First-principles data

Task: estimate the HSE06, on the structure from r2SCAN result for pyrite-type MgTe2 (space group No. 205).
Answer: electronic permittivity in HSE06 8.32

Q: What does HSE06, on the structure from r2SCAN give for Gd2Po2O7 (space group Fd-3m)?
A: The electronic permittivity in HSE06 is 5.45.